Formula  Space group  System  Theory  Remark  Result
NaEu(C$_2$O$_4$)(SO$_3$)·3H$_2$O  P-1, triclinic  (001) surface, terminated by C over OH, from the bulk band edges  r2SCAN+rVV10  -  surface ionization potential (IP) 4.00 eV
MgZn(TeO3)2  C2/c  -  r2SCAN  -  linear pressure coefficient of E$_g$ -68.2 meV/GPa; calculated slope of E$_g$ versus the natural logarithm of volume 3.37 eV; calculated volume deformation potential of the minimum direct band gap 3.79 eV; hydrostatic bulk modulus 49.4 GPa
interface of InP with In$_{0.9375}$Al$_{0.0625}$As$_{0.25}$P$_{0.75}$, pseudomorphic on InP(110)  -  -  HSE06 with spin–orbit coupling  -  conduction band offset (In$_{0.9375}$Al$_{0.0625}$As$_{0.25}$P$_{0.75}$ relative to InP) -0.020 eV; valence band offset (InP relative to In$_{0.9375}$Al$_{0.0625}$As$_{0.25}$P$_{0.75}$) -0.132 eV; calculated energy gap of InP 1.384 eV; calculated energy gap of In$_{0.9375}$Al$_{0.0625}$As$_{0.25}$P$_{0.75}$ 1.232 eV
LaPd$_3$Zn$_2$  P6/mmm, hexagonal  -  r2SCAN  -  zz component of the La electric-field-gradient tensor in its principal axis system 8.09 ×10²¹ V/m²; electric field gradient asymmetry η at the lanthanum nucleus 0.00; absolute value of eQV_zz/h at the lanthanum nucleus 40.3 MHz; highest zero-field quadrupole resonance frequency of the La nuclei 8.63 MHz; zz component of the Pd electric-field-gradient tensor in its principal axis system -9.47 ×10²¹ V/m²; electric field gradient asymmetry η at the palladium nucleus 0.24
HfZrFe$_2$  Fm-3m, cubic  -  r2SCAN  -  CIE L* 77; CIELAB a* 1; CIELAB b* 1; chroma (C*$_{ab}$) 2
Hf$_3$Fe$_2$  P4/mmm, tetragonal  -  r2SCAN  -  Hf-5d N(E$_F$) per eV per Hf atom 0.56; Fe-3d N(E$_F$) per eV per Fe atom 0.37
MgAg5Au5  P-1  -  r2SCAN  -  N(E$_F$) including spin-orbit coupling 0.26 per eV per atom
PuCu$_2$Si$_2$  I4/mmm, tetragonal  -  r2SCAN  -  density of states at the Fermi energy 0.34 per eV per atom
BaAlGeF  P4/nmm, tetragonal  at a temperature of 600 K  r2SCAN  -  κ$_L$ 2.8 W/m-K; isotopically pure lattice thermal conductivity 2.8 W/m-K; polycrystalline lattice thermal conductivity (100 nm grain size) 2.2 W/m-K; phonon thermal diffusivity D$_{ph}$ 1.5 mm²/s; isochoric volumetric heat capacity 1.84 MJ/(m³ K); anharmonic linewidth/frequency (heat-capacity-weighted, %) 3.1
InGa$_3$S$_5$  P2$_1$, monoclinic  -  r2SCAN+rVV10  -  volumetric mass density 3.89 g/cm³; cohesive energy 3.75 eV per atom
LaCrSnO$_6$  P-31c, trigonal  -  r2SCAN+U  -  hole eff. mass (ab plane) 6.2 m₀; effective mass of holes in the c direction 5.9 m₀
Cu$_2$Ga$_2$Te$_3$Se  C2, monoclinic  valence-band holes  r2SCAN with spin–orbit coupling  The undoped crystal's own electrons and holes change the coefficient by 10 μV/K or more up to 10¹⁹ per cm³ at 900 K, and the second set's often at heavier doping and lower temperature too. Those values hang on the gap, and on giving electrons and holes the same relaxation time. r2SCAN usually makes a gap too narrow. HSE06 gives these bands a gap of 1.19 eV  Seebeck coefficient S at T = 900 K and doping concentration 1e+18 cm⁻³ 80 uV/K; Seebeck coefficient S at T = 900 K and doping concentration 1e+19 cm⁻³ 414 uV/K; Seebeck coefficient S at T = 900 K and doping concentration 1e+20 cm⁻³ 246 uV/K; Seebeck coefficient S at T = 900 K and doping concentration 1e+21 cm⁻³ 113 uV/K